yttrium magnesium selenide Y2MgSe4 in P2/m, #10 | r2SCAN+rVV10 | unit-cell volume: 179.7 Å³ | number of atoms in the cell: 7 | volume per atom: 25.67 Å³
AgHg2GaTe4 in I-42m | r2SCAN+rVV10 | unit-cell volume (Z = 2): 518.1 Å³ | volume per atom: 32.38 Å³
Ca(AsF6)(BF4) in Pnma, #62 | r2SCAN meta-GGA | unit-cell volume (52 atoms): 644.8 Å³
Na2Mg2PSb in P4mm, #99 | DFT (PBEsol) | unit-cell volume: 143.9 Å³ | number of formula units Z: 1 | volume per atom: 23.99 Å³
calcium magnesium germanide CaMgGe in F-43m, #216 | DFT (PBE) | unit-cell volume: 313.5 Å³ | number of atoms in the cell: 12 | volume per atom: 26.12 Å³
intermetallic Fe2Co3PtNi2 in Pmm2, #25 | EAM (force field) | unit-cell volume (8 atoms): 91.30 Å³ | volume per atom: 11.41 Å³
ordered Si0.5Ge0.1Sn0.4 in P1, #1 | PET-OMat-S (machine-learned potential) | unit-cell volume: 263.3 Å³ | number of atoms in the cell: 10
intermetallic TiIr in Pmma, #51 | MACE-MPA-0 (machine-learned potential) | unit-cell volume (Z = 2): 60.47 Å³
C16H14N2O3 in P-1, #2 | r2SCAN+rVV10 | unit-cell volume: 650.3 Å³ | number of atoms in the cell: 70
BaZrHf2O7 in C2 | SCAN+rVV10 | unit-cell volume: 288.0 Å³ | number of atoms in the cell: 22 | volume per atom: 13.09 Å³
LiGeF3 in R3m, #160 | PET-MAD-S 1.6 (machine-learned potential) | unit-cell volume (hexagonal axes): 201.5 Å³ | number of atoms in the cell: 15 | volume per atom: 13.43 Å³
intermetallic Ir2CoNi in C2/m, #12 | r2SCAN meta-GGA | unit-cell volume (Z = 2): 102.4 Å³
GeS in P21/m | r2SCAN+rVV10 | unit-cell volume: 333.8 Å³ | number of formula units Z: 8
Cu2CdSnTe4 in I-42m | vdW-DF2 | unit-cell volume: 550.3 Å³ | number of formula units Z: 2 | volume per atom: 34.39 Å³
tin zinc oxide Sn3ZnO4 in Amm2, #38 | HSE06+D3 | unit-cell volume: 278.4 Å³ | number of formula units Z: 2
barium strontium calcium selenide Ba2SrCaSe4 in P2/m, #10 | PET-MAD-S 1.6 (machine-learned potential) | unit-cell volume: 258.5 Å³ | number of formula units Z: 1
titanium telluride TiTe2 in P-3c1, #165 | r2SCAN+rVV10 | unit-cell volume (Z = 26): 2260 Å³
HfZn3 in Pm-3m | HSE06 hybrid DFT | unit-cell volume: 66.05 Å³ | number of atoms in the cell: 4
zirconium titanium platinum silicide ZrTi2Pt3Si3 in P3m1, #156 | SCAN+rVV10 | unit-cell volume (9 atoms): 154.6 Å³ | volume per atom: 17.18 Å³
B3 ZnO | r2SCAN+rVV10 | unit-cell volume (8 atoms): 93.50 Å³
Sr2(SO3)(SO4) in Cm | r2SCAN meta-GGA | unit-cell volume (Z = 2): 329.8 Å³
rock-salt TiC in Fm-3m, #225 | DFT (PBEsol) | unit-cell volume (8 atoms): 79.10 Å³
Mg3STe2 in I-4m2, #119 | MACE-MPA-0 (machine-learned potential) | unit-cell volume (Z = 2): 365.5 Å³
NaTlTeSe4 in Cm, #8 | DFT-LDA | unit-cell volume (Z = 2): 368.8 Å³
LuPO4 in P6222, #180 | MACE-MPA-0 (machine-learned potential) | unit-cell volume (Z = 3): 247.6 Å³
Pb2OS in P4/nmm, #129 | r2SCAN+rVV10 | unit-cell volume (8 atoms): 194.0 Å³ | volume per atom: 24.25 Å³
cesium magnesium antimonide Cs4MgSb2 in R-3m, #166 | r2SCAN+rVV10 | unit-cell volume (hexagonal axes): 1162 Å³ | number of formula units Z: 3
Al3NSb2 in I-4m2, #119 | HSE06 hybrid DFT | unit-cell volume (Z = 2): 251.3 Å³
YTi2N3 in I4/mmm | revTPSS | unit-cell volume: 134.9 Å³ | number of atoms in the cell: 12
intermetallic Co4Ni in Immm, #71 | HSE06 hybrid DFT (remark: doubtful: the cell isn't fully relaxed) | unit-cell volume: 115.9 Å³ | number of formula units Z: 2 | volume per atom: 11.59 Å³
Zn2CrS4 in P21/m | r2SCAN+rVV10 | unit-cell volume: 536.5 Å³ | number of atoms in the cell: 28
Sc2AlGaN4 in Cm | PET-OMat-S (machine-learned potential) | unit-cell volume (16 atoms): 166.7 Å³